Rh<sub>3</sub>Mn<sub>2</sub>Mg in P4/mmm by PET-OMat-S (machine-learned potential) → volume of the conventional unit cell 85.58 Å³, number of formula units Z 1
Ca2TaO4 in Cmce by LDA → unit-cell volume 354.2 Å³, number of atoms in the cell 28
SrHCl in P4/nmm by r2SCAN → unit cell volume (6 atoms) 117.5 Å³
LaYSc2Au4Ga4 in C2/m by HSE06 → volume of the unit cell 490.3 Å³, number of formula units Z 2
PdIr<sub>3</sub>La<sub>6</sub> in P2<sub>1</sub>/m by r2SCAN → cell volume (20 atoms) 589.2 Å³
barium zinc oxysulfide (BaZnOS) in Cmcm by r2SCAN0 → unit cell volume (Z = 4) 310.2 Å³
hexagonal niobium disilicide by r2SCAN → volume of the conventional unit cell 131.0 Å³, number of atoms in the cell 9
K3Ag2CrF9 in P-3m1 by r2SCAN+U → cell volume V (15 atoms) 234.9 Å³